DFT results

1. Nb6IrPt (#200): DFT-LDA unit cell volume (Z = 1) 131.7 Å³
2. Ag2CdSiSeTe3 (Cm): MACE-MPA-0+D3(BJ) (machine-learned potential) unit cell volume (16 atoms) 472.0 Å³
3. NbTaC2 (#166): r²SCAN-L unit cell volume (hexagonal axes) 135.0 Å³, number of atoms in the cell 12
4. GaAlN2 (#160): PET-OMAD-S+D3(BJ) (machine-learned potential) unit cell volume (hexagonal axes) 128.9 Å³, number of formula units Z 3